Calculated properties

Formula & Space group & Functional & Remark & Result \\
\hline
Ag5VO4F2 & Amm2 & r2SCAN with spin–orbit coupling & The undoped crystal's own electrons and holes change the coefficient by 10 μV/K or more up to 10¹⁹ per cm³ at 900 K, and the second set's often at heavier doping and lower temperature too. Those values hang on the gap, and on giving electrons and holes the same relaxation time. r2SCAN usually makes a gap too narrow. HSE06 gives these bands a gap of 1.97 eV & Seebeck coefficient S (undoped, DOS scattering, 600 K) -707 uV/K; Seebeck coefficient S (undoped, DOS scattering, 900 K) -516 uV/K \\
Ag2HgSnSeS3 & Cm & r2SCAN with spin–orbit coupling & The undoped crystal's own electrons and holes change the coefficient by 10 μV/K or more up to 10¹⁸ per cm³ at 300 K, up to 10¹⁹ at 600 K and up to 10²⁰ at 900 K, and the second set's often at heavier doping and lower temperature too. Those values, of which some even have their sign reversed, hang on the gap, and on giving electrons and holes the same relaxation time. r2SCAN usually makes a gap too narrow. HSE06 gives these bands a gap of 0.83 eV & Seebeck coefficient S (undoped, DOS scattering, 300 K) -331 uV/K; Seebeck coefficient S (undoped, DOS scattering, 600 K) -153 uV/K; Seebeck coefficient S (undoped, DOS scattering, 900 K) -101 uV/K \\
stannite Cu2HgSnSe4 & - & r2SCAN with spin–orbit coupling & The undoped crystal's own electrons and holes change the coefficient by 10 μV/K or more up to 10¹⁹ per cm³ at 300 K, up to 10²⁰ at 600 K and up to 10²⁰ at 900 K, and the second set's often at heavier doping and lower temperature too. Those values, of which some even have their sign reversed, hang on the gap, and on giving electrons and holes the same relaxation time. r2SCAN can close a real gap & Seebeck coefficient S (undoped, DOS scattering, 300 K) -79 uV/K; Seebeck coefficient S (undoped, DOS scattering, 600 K) -56 uV/K; Seebeck coefficient S (undoped, DOS scattering, 900 K) -56 uV/K \\
3R-ZrCl2 & - & HSE06 with spin–orbit coupling & - & Seebeck coefficient S (undoped, DOS scattering, 900 K) 422 uV/K \\